- ordered Sn$_{0.75}$Ge$_{0.25}$ (space group C2/c, #15): DFT (PBEsol) unit-cell volume (16 atoms) 396.5 Å³
- Au$_2$Hg$_2$Pd$_4$Sb (space group Cmmm, #65): r2SCAN meta-GGA unit-cell volume (18 atoms) 329.0 Å³, volume per atom 18.28 Å³
- niobium pentoxide (space group Pbam, #55): SevenNet-l3i5 (machine-learned potential) (remark: doubtful: it relaxed to a cell whose proportions differ from the given one's by over 8%) unit-cell volume (14 atoms) 260.8 Å³
- Au$_2$LuO$_4$ (space group I4$_1$/a, #88): MACE-MPA-0 (machine-learned potential) unit-cell volume (Z = 4) 351.5 Å³, volume per atom 12.55 Å³
- AlAs$_3$In$_5$Sb$_3$ (space group P3m1, #156): DFT (PBEsol) unit-cell volume (12 atoms) 365.1 Å³, volume per atom 30.43 Å³
- AsLiSe$_2$ (space group R$\bar{3}$m, #166): r2SCAN meta-GGA unit-cell volume (hexagonal axes, 12 atoms) 246.7 Å³
- PdTe2 (space group P-3m1): WC unit-cell volume 73.55 Å³, number of formula units Z 1
- CsFeSe$_2$ (space group C2/c, #15): HSE06 hybrid DFT unit-cell volume (16 atoms) 551.7 Å³